Simulation summary

crystal & symmetry & functional & result \\
\hline
Cd6TeS5 & Cm & HSE06+D3(BJ) & unit cell volume 603.1 Å³; number of atoms in the cell 24 \\
layered LiVO2 & - & r2SCAN+U & unit cell volume (hexagonal axes, 12 atoms) 107.3 Å³ \\
CaV2O5 (calcium vanadium oxide) & Cmcm & hybrid DFT (HSE06) & unit cell volume (32 atoms) 461.0 Å³ \\
YV4O8 (yttrium vanadium oxide) & P2_1/c & DFT (r2SCAN) & conventional cell volume (Z = 4) 560.0 Å³ \\